Calculated properties

When rhombohedral CaAgSeI in R-3m, rhombohedral is calculated with HSE06+D3, the cell volume V (hexagonal axes) is 710.1 Å³ and the number of atoms in the cell is 24.
We ran AM05 on trigonal BaSr2Ti3O9 in P-3m1, trigonal and found that its volume of the conventional unit cell (15 atoms) is 181.4 Å³ and its volume per atom is 12.10 Å³.
We ran r2SCAN meta-GGA on monoclinic Ta5WN3 in Cm, monoclinic and found that its cell volume (Z = 2) is 236.7 Å³.
We ran MS-PBEl on Mg5Y in Cmmm and found that its cell volume V is 300.0 Å³ and its number of atoms in the cell is 12.
We ran HSE06+D3 on hexagonal GaBNAs in P-6m2, hexagonal and found that its unit cell volume is 66.82 Å³ and its number of formula units Z is 1.
We ran DFT (PBEsol) on rhombohedral Sb in R-3m and found that its unit cell volume (hexagonal axes) is 179.2 Å³ and its number of atoms in the cell is 6.
We ran HSE12s on tetragonal TaCoNi2 in P4/mmm, tetragonal and found that its conventional cell volume (Z = 1) is 46.47 Å³.
When spinel Li2MoO4 is calculated with r2SCAN+U+rVV10, the cell volume (Z = 8) is 586.9 Å³.
We ran r2SCAN+SOC on LaPd4Au in Cmmm and found that its unit cell volume (Z = 2) is 226.6 Å³ and its volume per atom is 18.88 Å³.
When monoclinic Ag2AuSn4 in C2/m, monoclinic is calculated with r2SCAN meta-GGA, the unit cell volume (14 atoms) is 338.2 Å³.
We ran r2SCAN meta-GGA on orthorhombic HfSb2 in Pnnm, orthorhombic and found that its volume of the unit cell is 583.1 Å³ and its number of atoms in the cell is 24.
When hexagonal AgAl2B6 in P6/mmm, hexagonal is calculated with HSE12s+SOC, the unit cell volume (Z = 1) is 82.10 Å³.
We ran r2SCAN+rVV10 on tetragonal NbZn2 in I4/mmm, tetragonal and found that its volume of the conventional unit cell (Z = 2) is 89.76 Å³.
We ran DFT (PBEsol) on orthorhombic ordered CGe0.5Si2.5 in Pmm2, orthorhombic and found that its volume of the conventional unit cell is 120.7 Å³, its number of atoms in the cell is 8 and its volume per atom is 15.09 Å³.
We ran r2SCAN+rVV10 on tetragonal Ga2TeS4 in I4/m, tetragonal and found that its unit cell volume (14 atoms) is 322.3 Å³ and its volume per atom is 23.02 Å³.
We ran rVV10 on orthorhombic Ta2NiS5 in Cmcm, orthorhombic and found that its unit cell volume (Z = 4) is 644.2 Å³.
We ran DFT (PBEsol) on hexagonal Fe3Pd in P-6m2, hexagonal (remark: doubtful) and found that its cell volume V (4 atoms) is 47.11 Å³ and its volume per atom is 11.78 Å³.
When tetragonal TlGaTe2 in I4/mcm, tetragonal is calculated with revPBE+D3, the volume of the unit cell (16 atoms) is 469.9 Å³.
When tetragonal RbTlIn2S4 in P4/mcc, tetragonal is calculated with r2SCAN meta-GGA, the unit cell volume is 430.4 Å³, the number of formula units Z is 2 and the volume per atom is 26.90 Å³.
We ran r2SCAN+rVV10 on monoclinic CsSbS2 in C2/c, monoclinic and found that its unit cell volume (Z = 4) is 568.2 Å³ and its volume per atom is 35.51 Å³.
When CoFe3PtNi3 in Cm is calculated with DFT (PBEsol), the unit cell volume (Z = 2) is 182.5 Å³ and the volume per atom is 11.40 Å³.
We ran DFT (PBE) on L12 LaPb3 in Pm-3m and found that its unit-cell volume is 123.2 Å³ and its number of atoms in the cell is 4.
When rhombohedral Hf2GaN in R-3m, rhombohedral is calculated with HSE06 hybrid DFT, the unit cell volume (hexagonal axes) is 185.4 Å³, the number of atoms in the cell is 12 and the volume per atom is 15.45 Å³.
When hexagonal CoAg3 in P-6m2, hexagonal is calculated with EAM (force field), the volume of the unit cell is 62.68 Å³ and the number of atoms in the cell is 4.
We ran PET-OMat-S (machine-learned potential) on rhombohedral Li2Co3SbO8 in R-3m, rhombohedral and found that its unit-cell volume (hexagonal axes) is 419.3 Å³ and its number of formula units Z is 3.
We ran DFT (PBEsol) on rhombohedral Ti3N4 in R-3m, rhombohedral and found that its conventional cell volume (hexagonal axes, Z = 3) is 203.4 Å³.
We ran DFT (PBEsol) on trigonal RhAgPtAl5 in P3m1, trigonal and found that its unit cell volume (8 atoms) is 125.6 Å³.
We ran r2SCAN meta-GGA on La3NOSe2 in C2/m and found that its cell volume (Z = 4) is 679.4 Å³.
We ran rVV10 on monoclinic C6H6N2O4S in Cc, monoclinic and found that its volume of the unit cell is 764.2 Å³ and its number of formula units Z is 4.
We ran BLYP on tetragonal CoSb2O6 in P42/mnm, tetragonal and found that its unit cell volume is 218.2 Å³, its number of atoms in the cell is 18 and its volume per atom is 12.12 Å³.
When Rb2SnCl2I4 in C2/m is calculated with HSE06 hybrid DFT, the volume of the unit cell is 738.8 Å³ and the number of formula units Z is 2.
When HfSn4Se9Te in P3m1 is calculated with optB88-vdW, the unit-cell volume (Z = 1) is 414.7 Å³.